Co$_{2}$Ge$_{2}$Lu (Fmmm) was studied in DFT-r2SCAN, where its conventional cell volume (20 atoms) equals 300.4 Å³. Within PET-OMat-S (machine-learned potential), GeHfSi (F222) is found to have a conventional cell volume (Z = 8) of 410.1 Å³ and a volume per atom of 17.09 Å³. AlAs$_{3}$Sc$_{4}$Se$_{3}$ (Pmm2) was studied in DFT-PBEsol, where its conventional cell volume (11 atoms) equals 305.0 Å³. Within DFT-r2SCAN, CsRe$_{12}$Sb$_{2}$Si$_{10}$ (P4/mmm) is found to have a conventional cell volume (Z = 1) of 409.0 Å³. Within DFT-r2SCAN, FeSi$_{4}$Y$_{2}$ (Amm2) is found to have a conventional cell volume of 253.7 Å³, a number of atoms in the cell of 14 and a volume per atom of 18.12 Å³. BiLuO$_{4}$ (P2/c) was studied in DFT-PBEsol, where its conventional cell volume equals 150.2 Å³ and its number of formula units Z equals 2. Within DFT-PBEsol, β-cristobalite-type germania (I$\bar{4}$2d) is found to have a conventional cell volume (Z = 4) of 193.1 Å³. In$_{3}$N$_{7}$Sc$_{4}$ (I4/mmm) was studied in DFT-PBEsol, where its conventional cell volume (Z = 2) equals 330.7 Å³ and its volume per atom equals 11.81 Å³.